Calculated properties

formula & symmetry & method & result \\
\hline
tetragonal ZnBe₃Te₄ (zinc beryllium telluride) & I4̄2m, no. 121 & r²SCAN+rVV10 & cell volume V 379.7 Å³; number of formula units Z 2; volume per atom 23.73 Å³ \\
tetragonal intermetallic Ta₄FeCo & I422, no. 97 & DFT-PBEsol & cell volume V 181.5 Å³; number of atoms in the cell 12 \\
tetragonal BaIr₄Si₄ (barium iridium silicide) & I4/m, no. 87 & DFT-r2SCAN & cell volume V (Z = 2) 317.3 Å³ \\
orthorhombic CoGaS (cobalt gallium sulfide) & Pmn2₁, no. 31 & DFT-HSE06 & cell volume V 84.85 Å³; number of formula units Z 2 \\
rhombohedral TlBiTe₂ (thallium bismuth telluride) & R3̄m, no. 166 & optB86b-vdW & cell volume V (hexagonal axes) 419.3 Å³; number of formula units Z 3; volume per atom 34.94 Å³ \\
monoclinic LuTaO₄ (lutetium tantalum oxide) & P2/c, no. 13 & DFT-HSE06 & cell volume V 148.4 Å³; number of atoms in the cell 12; volume per atom 12.37 Å³ \\
cuspidine-type Ga₂Gd₄O₉ & - & DFT-r2SCAN & cell volume V (60 atoms) 868.8 Å³ \\
rhombohedral BBrN₂Sr₂ & R3̄m, no. 166 & optB86b-vdW & cell volume V (hexagonal axes, 18 atoms) 385.9 Å³; volume per atom 21.44 Å³ \\
orthorhombic SrInGaTe₄ (strontium indium gallium telluride) & I222, no. 23 & DFT-HSE06 & cell volume V (14 atoms) 486.1 Å³ \\
LaYMn2Co2P4 & C222 & DFT-r2SCAN & cell volume V (20 atoms) 301.5 Å³ \\
monoclinic intermetallic AgIn₁₇Ga₁₁ & Cm, no. 8 & DFT-r2SCAN & cell volume V (Z = 2) 1350 Å³; volume per atom 23.28 Å³ \\
fcc Cu & - & PET-MAD-S 1.6 (machine-learned potential) & cell volume V (4 atoms) 45.84 Å³; volume per atom 11.46 Å³ \\